Computed values

compound	symmetry	theory	BSE-calculated cross-section σ at the first peak of the nitrogen K-edge NEXAFS spectrum [Mb]
LiBe5NOF12	P1, no. 1	the Bethe-Salpeter equation for an X-ray absorption spectrum (on r2SCAN's bands)	16.73